Simulation summary

When amorphous Zn35.1Sn9.9O55 is calculated with r2SCAN with HSE06's shift (remark: a learned potential made the glass), the optical constant n at 633 nm is 2.091.

We ran r2SCAN with HSE06's shift on amorphous In24.8Ga11.4Sn3.1O60.6 (remark: a learned potential made the glass) and found that its optical constant n at 633 nm is 2.072.

When amorphous Zn26.6Sn15.6O57.8 is calculated with r2SCAN with HSE06's shift (remark: a learned potential made the glass), the optical constant n at 633 nm is 2.093.

We ran r2SCAN with HSE06's shift on amorphous SiN0.22 (2.577 g/cm3) (remark: a learned potential made the glass; this method failed a lab check: refractive index) and found that its optical constant n at 633 nm is 3.887.

When amorphous Sn26.7Zn5In3.9O64.3 is calculated with r2SCAN with HSE06's shift (remark: a learned potential made the glass), the optical constant n at 633 nm is 2.092.